Calculated properties

When Mo5Ge3(101) (I4/mcm) with a ZrSi(001) (Cmcm) overlayer is calculated with r2SCAN+rVV10, the work of separation W_sep is 4.08 J/m^2, the minimum interfacial distance is 2.42 angstrom and the contact potential difference Φ(film) − Φ(substrate) is -0.80 eV. We ran r2SCAN+rVV10 on CuAl2(211) (I4/mcm) with a Cr3Si(110) (Pm-3n) overlayer and found that its work of separation W_sep is 4.38 J/m^2, its minimum interfacial distance is 2.45 angstrom and its contact potential difference Φ(film) − Φ(substrate) is 0.0230 eV. We ran r2SCAN+rVV10 on I4/mmm Ba4Sb2O(001) on F-43m SiC(110) and found that its work of separation W_sep is 0.78 J/m^2, its minimum interfacial distance is 2.74 angstrom and its interface dipole barrier is -1.51 eV. When Mg3P2O8(011) (P2_1/c) with a ZrO2(100) (P4_2/nmc) overlayer is calculated with r2SCAN+rVV10, the work of separation W_sep is 1.14 J/m^2, the minimum interfacial distance is 1.96 angstrom and the interface dipole barrier is -1.75 eV. We ran r2SCAN+rVV10 on Y3Ge4(001) (Cmcm) with an In(001) (I4/mmm) overlayer, coincidence cell 2 and found that its work of separation W_sep is 1.48 J/m^2, its minimum interfacial distance is 2.77 angstrom and its contact potential difference Φ(film) − Φ(substrate) is 1.13 eV. When La(0001) (P6_3/mmc) with a FePd(001) (P4/mmm) overlayer is calculated with r2SCAN+rVV10, the work of separation W_sep is 3.30 J/m^2, the minimum interfacial distance is 2.68 angstrom and the contact potential difference Φ(film) − Φ(substrate) is 1.30 eV. When MgCN2(01-12) (R-3m) with a Pd(111) (Fm-3m) overlayer is calculated with r2SCAN+rVV10 (remark: this method failed a lab check: work of separation), the work of separation W_sep is 0.88 J/m^2. We ran r2SCAN+rVV10 on Ru(0001) (P6_3/mmc) with a Zr5Ge3(0001) (P6_3/mcm) overlayer and found that its work of separation W_sep is 4.03 J/m^2, its minimum interfacial distance is 2.47 angstrom and its contact potential difference Φ(film) − Φ(substrate) is -1.09 eV. When Lu2SiO5(10-1) (C2/c) with a CdS(10-10) (P6_3mc) overlayer is calculated with r2SCAN+rVV10, the work of separation W_sep is 0.704 J/m^2, the minimum interfacial distance is 2.20 angstrom and the interface dipole barrier is 0.296 eV. We ran r2SCAN+rVV10 on Ca2SnO4(101) (Pbam) with a NdSb(100) (Fm-3m) overlayer (remark: this method failed a lab check: work of separation) and found that its work of separation W_sep is 0.871 J/m^2. When Ga2O3(0001) (R-3c) with a TaNi3(001) (Pmmn) overlayer is calculated with r2SCAN+rVV10 (remark: this method failed a lab check: work of separation), the work of separation W_sep is 1.95 J/m^2. We ran r2SCAN+rVV10 on SiC2N4(110) (Pn-3m) with a ScAlN2(010) (Pmc2_1) [wurtzite (10-10)] overlayer, coincidence cell 2 and found that its work of separation W_sep is 0.366 J/m^2, its minimum interfacial distance is 2.26 angstrom and its interface dipole barrier is -1.49 eV. When Pnma BaCu2Se2(001) on Pmc21 AlGaN2(010) [wurtzite (10-10)] is calculated with r2SCAN+rVV10, the work of separation W_sep is 1.56 J/m^2, the minimum interfacial distance is 1.90 angstrom and the interface dipole barrier is 0.02 eV. We ran r2SCAN+rVV10 on NaYS2(10-14) (R-3m) with a LiBr(100) (Fm-3m) overlayer and found that its work of separation W_sep is 0.773 J/m^2, its minimum interfacial distance is 2.52 angstrom and its interface dipole barrier is 0.315 eV. We ran r2SCAN+rVV10 on GaGeTe(0001) (R-3m) with a Zr3AlN(010) (Cmcm) overlayer (remark: this method failed a lab check: work of separation) and found that its work of separation W_sep is 1.79 J/m^2. When Co(0001) bonded to rock salt-structured LiF(110) is calculated with r2SCAN+rVV10 (remark: this method failed a lab check: a work of adhesion's change between two substrates), the work of separation W_sep is 0.55 J/m^2, the Wad (capped at 2γ_metal) is 0.55 J/m^2 and the Young's contact angle is 142 °. We ran r2SCAN+rVV10 on Fm-3m SrO(100) on F-43m BN(110), fit 2 and found that its work of separation W_sep is 1.14 J/m^2, its minimum interfacial distance is 1.44 angstrom and its interface dipole barrier is -2.38 eV. We ran r2SCAN+rVV10 on Bi(0001) (R-3m) with a Cu3Sn(100) (Pmmn) overlayer and found that its work of separation W_sep is 0.67 J/m^2, its minimum interfacial distance is 2.90 angstrom and its contact potential difference Φ(film) − Φ(substrate) is 0.49 eV. When R-3m NaInS2(10-14) on R-3m NaHoS2(10-14) is calculated with r2SCAN+rVV10, the work of separation W_sep is 1.10 J/m^2, the minimum interfacial distance is 2.67 angstrom and the interface dipole barrier is 0.401 eV. We ran r2SCAN+rVV10 on Cu(001) bonded to Ta-ended TaN(0001) (tungsten carbide type) and found that its work of separation W_sep is 4.73 J/m^2, its Wad (capped at 2γ_metal) is 4.04 J/m^2, its Young's contact angle is 0 ° and its interfacial spacing d is 2.16 angstrom. When Sb2S3(100) (Pnma) with a BaWO4(001) (I4_1/a) overlayer is calculated with r2SCAN+rVV10, the work of separation W_sep is 0.277 J/m^2, the minimum interfacial distance is 2.75 angstrom and the interface dipole barrier is -0.103 eV. We ran r2SCAN+rVV10 on Pmmn RuB2(100) on R-3 Mo3Te4(01-12) and found that its work of separation W_sep is 1.04 J/m^2, its minimum interfacial distance is 2.22 angstrom and its contact potential difference Φ(film) − Φ(substrate) is -0.08 eV. We ran r2SCAN+rVV10 on In(101) (I4/mmm) with a Sn(101) (I4_1/amd) overlayer and found that its work of separation W_sep is 1.06 J/m^2, its minimum interfacial distance is 2.94 angstrom and its contact potential difference Φ(film) − Φ(substrate) is 0.43 eV. We ran r2SCAN+rVV10 on Sr3Ti2O7(001) (I4/mmm) with an AuSn(10-10) (P6_3/mmc) overlayer (remark: this method failed a lab check: work of separation) and found that its work of separation W_sep is 0.75 J/m^2.